We ran HSE06 on Ta2NbSi in No. 40 (biaxially strained by -0.5% in the (010) plane) and found that its DOS within ~0.2 eV of EF is 0.813 states/eV per atom, its strain energy is 0.746 meV/atom and its mean in-plane normal stress in the tension-positive convention is -1.451 GPa.

When MnGa2Al6 in No. 189 is calculated with r²SCAN+SOC, the DOS within ~0.2 eV of EF is 0.320 states/eV per atom.

We ran MS-PBEl on W2N3 in No. 194 (under uniaxial strain of +3.6% in the [0001] direction, other dimensions fixed) and found that its DOS within ~0.2 eV of EF is 0.373 states/eV per atom.

When Y2Fe2CSi2 in No. 12 (at p = 1.5 GPa) is calculated with r²SCAN, the DOS within ~0.2 eV of EF is 0.428 states/eV per atom.

We ran WC on CoNi4Ag3 in No. 99 and found that its DOS within ~0.2 eV of EF is 1.050 states/eV per atom, its DOS spin polarization near EF is -67.01 % and its maximum local spin moment is 1.797 Bohr magnetons.

We ran mBEEF on a (110)-oriented HfZr3N4 surface in No. 123 (film thickness 11.4 Å) (remark: doubtful) and found that its DOS within ~0.2 eV of EF is 0.305 states/eV per atom.

When HfZrSi2 in P4/mmm (+1% uniaxial strain along [100]) is calculated with WC, the DOS within ~0.2 eV of EF is 0.253 states/eV per atom and the avg. Fermi velocity vF is 3.806 10⁵ m/s.

We ran LDA on PdNiInSn in P4mm (-3.6% uniaxial strain along [001]) and found that its DOS within ~0.2 eV of EF is 0.381 states/eV per atom and its avg. Fermi velocity vF is 6.677 10⁵ m/s.

We ran HSE06 on YHfPt4Si2 in No. 187 (cell parameters taken from YHfPt4Ga2) and found that its DOS within ~0.2 eV of EF is 0.135 states/eV per atom.

We ran r²SCAN on BaSmPt4 in No. 216 and found that its DOS within ~0.2 eV of EF is 1.912 states/eV per atom, its DOS spin polarization near EF is 69.26 % and its maximum local spin moment is 5.375 Bohr magnetons.

When CaNi2Al in P4/mmm is calculated with r²SCAN+rVV10, the DOS within ~0.2 eV of EF is 0.541 states/eV per atom.

We ran HSE06 on NbLiCu4 in No. 216 and found that its DOS within ~0.2 eV of EF is 0.529 states/eV per atom.

We ran r²SCAN on TiRu2RhAl2 in No. 65 (+2.4% uniaxial deformation along [010]) and found that its DOS within ~0.2 eV of EF is 0.349 states/eV per atom, its strain energy is 7.150 meV/atom and its stress along the uniaxial loading direction (positive for tension) is 6.932 GPa.

We ran r²SCAN on Pd2Ag2Al in No. 139 and found that its DOS within ~0.2 eV of EF is 0.248 states/eV per atom, its intraband plasma frequency ωp (isotropic average) is 6.812 eV, its intraband plasma frequency ωp (E ∥ ab) is 6.358 eV, its ωp ∥ c is 7.639 eV, its ρ × λ (directional average) is 12.34 10⁻¹⁶ Ω m² and its basal-plane ρλ is 13.38 10⁻¹⁶ Ω m².

When AuCu in Pm-3m is calculated with HSE06, the DOS within ~0.2 eV of EF is 0.227 states/eV per atom and the avg. Fermi velocity vF is 15.71 10⁵ m/s.

We ran LDA on Pt4NiHg in P4/mmm (on the lattice of Pt4NiZn) and found that its DOS within ~0.2 eV of EF is 1.092 states/eV per atom, its DOS spin polarization near EF is -0.91 % and its maximum local spin moment is 0.273 Bohr magnetons.

When MgLa2GaN in No. 123 is calculated with r²SCAN-L, the DOS within ~0.2 eV of EF is 0.352 states/eV per atom.

When NiSn in P63/mmc (on the lattice of IrSn) is calculated with WC, the DOS within ~0.2 eV of EF is 0.693 states/eV per atom and the maximum local spin moment is 0.000 Bohr magnetons.

We ran r²SCAN on Hf2NbVN4 in No. 8 and found that its DOS within ~0.2 eV of EF is 0.224 states/eV per atom.

We ran r²SCAN on MnNi2Al3 in No. 123 and found that its DOS within ~0.2 eV of EF is 0.482 states/eV per atom, its DOS spin polarization near EF is 4.48 % and its maximum local spin moment is 2.672 Bohr magnetons.

When La6Ga2NO in Fm-3m is calculated with r²SCAN (remark: doubtful), the DOS within ~0.2 eV of EF is 0.473 states/eV per atom.

When ScPtNiCu in No. 47 is calculated with r²SCAN, the DOS within ~0.2 eV of EF is 0.227 states/eV per atom and the avg. Fermi velocity vF is 4.136 10⁵ m/s.

We ran vdW-DF2 on 1T-TiTe2 in No. 164 (cell parameters taken from TaTe2) and found that its DOS within ~0.2 eV of EF is 0.525 states/eV per atom and its avg. Fermi velocity vF is 2.940 10⁵ m/s.

We ran GGA-PBEsol on rock salt HgO and found that its DOS within ~0.2 eV of EF is 0.391 states/eV per atom and its avg. Fermi velocity vF is 3.213 10⁵ m/s.

We ran r²SCAN on HfTiCl6 in No. 225 and found that its DOS within ~0.2 eV of EF is 0.625 states/eV per atom, its DOS spin polarization near EF is 100 %, its arithmetic mean of the Voigt and Reuss shear moduli is 24.41 GPa, its E_VRH is 61.51 GPa, its second-order elastic constant C11 is 110.3 GPa and its second-order elastic constant C12 is 8.98 GPa.

When MoMnCrO6 in No. 149 is calculated with SCAN+rVV10 (remark: not the ground state), the DOS within ~0.2 eV of EF is 0.206 states/eV per atom, the DOS spin polarization near EF is 99.66 % and the maximum local spin moment is 3.276 Bohr magnetons.

When ZrNbV4 in No. 216 (-0.5% uniaxial deformation along [111]) is calculated with rVV10, the DOS within ~0.2 eV of EF is 1.805 states/eV per atom.

We ran r²SCAN on AuPt2Zn in I-4m2 and found that its DOS within ~0.2 eV of EF is 0.527 states/eV per atom and its avg. Fermi velocity vF is 4.773 10⁵ m/s.

When PtPd2In in No. 123 is calculated with r²SCAN+SOC, the DOS within ~0.2 eV of EF is 0.706 states/eV per atom and the avg. Fermi velocity vF is 3.852 10⁵ m/s.

We ran WC on AlPdAu6 in No. 139 (cell parameters taken from MgPdAu6) and found that its DOS within ~0.2 eV of EF is 0.292 states/eV per atom.

We ran HSE12+SOC on Hf2Co in No. 140 (cell parameters taken from Ta2Co) and found that its DOS within ~0.2 eV of EF is 0.768 states/eV per atom.

When a (101)-oriented MoCuAl4 surface in No. 123 (film thickness 13.5 Å) is calculated with HSE06 (remark: doubtful: the cells may differ in a second way, such as a distortion that only some of them made, so their differences needn't come from the stated change), the DOS within ~0.2 eV of EF is 0.421 states/eV per atom.